First-principles data

* orthorhombic AsAuTe in Pca2$_{1}$: r2SCAN+rVV10 elastic constant (C44) 39.4 GPa, elastic constant (C55) 11.9 GPa, elastic constant (C66) 6.1 GPa
* monoclinic AlMn$_{3}$Te$_{6}$ in Pm: r2SCAN+rVV10 elastic constant (C46) 1.9 GPa